Calculated properties

With r²SCAN+D4, we obtain for Si2Te (P-1, No. 2) a magnetic moment of 0.00 μB/formula unit.
Calculations on RbCr5S8 (C2/m, No. 12) with SOGGA11 (remark: other calculations of this phase find no net moment) yield a total magnetic moment of 14.94 μB per formula unit.
Calculations on NaAg2AlF8 (C2/m, No. 12) with r2SCAN meta-GGA yield a net moment per formula unit of 0.00 μB.
Calculations on Li5RuO4 (C2/m, No. 12) with TPSS (remark: other calculations of this phase find no net moment) yield a magnetic moment of 3.00 μB per formula unit.
Calculations on Sr4Mg3 (I4/mmm, No. 139) with r2SCAN meta-GGA yield a net magnetic moment of 0.00 μB/formula unit.
Calculations on cubic CaRuO3 (Pm-3m, No. 221) with DFT (PBE) (remark: doubtful; another spin order may be lower) yield a total spin moment per formula unit of 1.86 μB.
Calculations on ScNi4Al3 (R-3m, No. 166) with r2SCAN meta-GGA yield a magnetic moment of 0.00 μB/formula unit.
With r2SCAN meta-GGA, we obtain for CuScW2O8 (P-1) a net moment of 0.00 μB/formula unit.
Calculations on Cs4Li2In2Pb7 (C2, No. 5) with r2SCAN meta-GGA yield a net magnetic moment per f.u. of 0.00 Bohr magnetons.
With GAM, we obtain for CrMnPt6 (P4/mmm, No. 123) (remark: other calculations of this phase find no net moment) a net moment per formula unit of 7.29 μB.
With r2SCAN meta-GGA, we obtain for Th2AsS (R-3m) a total spin moment of 0.00 μB/formula unit.
Calculations on Sr3CuIrO6 (C2/c) with r2SCAN meta-GGA yield a magnetic moment of 0.00 μB per formula unit.